Formula & Symmetry & Functional & Effective DOS N_v (T = 300 K) [cm⁻³] & Energy offset ΔE to the next same-spin valence band [eV] & Energy offset to the valence-band maximum of the other spin channel [eV] \\
\hline
CaAmV₂O₈ & I4̄m2 & r²SCAN & 2.5e+20 & 0.00 & 0.50 \\
TlSnVCl₆ & P312 & r²SCAN+U+rVV10 & 7.8e+19 & 0.58 & 0.49 \\
Rb₃Ac₂UTe₆ & C2/m & r²SCAN+rVV10 & 1.1e+21 & 0.00 & 1.44 \\
Cr₄O₃F₉ & P1 & r²SCAN+U & 5.2e+20 & 0.06 & 1.86 \\
K₂PuCl₆ & P1̄ & r²SCAN+rVV10 & 3.6e+20 & 0.19 & 0.83 \\
EuV₂O₆(IO₃) & Pbcm & r²SCAN & 2.3e+20 & 0.00 & 0.08 \\
K2MoBrCl6 & P1 & r²SCAN+U+rVV10 & 7e+19 & 0.17 & 0.30 \\
NaPuWO4(SO4) & I-4 & r²SCAN & 2.1e+21 & 0.20 & 3.00 \\
CsRb₂Mo₃F₁₂ & R3̄m & r²SCAN+U & 1.2e+21 & 0.00 & 2.72 \\
Mn2GeO4 & Imma & r²SCAN+U & 2.3e+20 & 0.48 & 0.01 \\
Ag₅ZnF₈ & I4̄ & r²SCAN & 1.1e+20 & 0.28 & 0.27 \\
KCoTeO₆ & P312 & r²SCAN+U & 1.1e+20 & 0.32 & 0.37 \\
NaCeIn₂I₆ & R3 & r²SCAN+U & 5.4e+19 & 0.14 & 0.00 \\
Rb₃EuSb₂O₆ & P3̄m1 & r²SCAN & 4.7e+20 & 0.00 & 0.09 \\
Li₂Ni(PO₄)F & Pnma & r²SCAN+U & 1.6e+20 & 0.00 & 0.07 \\
CeClF2 & Cmcm & r²SCAN+U & 2.2e+21 & 0.00 & 2.10 \\
KPb₂NpCl₈ & P2/m & r²SCAN+rVV10 & 7.7e+20 & 0.08 & 1.90 \\
Tl₃UF₈ & I4/mmm & r²SCAN+U & 2.2e+20 & 0.89 & 0.92 \\